DFT results

Cs3Sb2I9 (P-3m1), on the r2SCAN+rVV10 structure / G0W0@r2SCAN / calculated band-gap energy: 2.38 eV; vs lab value: band gap 2.04 eV (2D layered, approximate)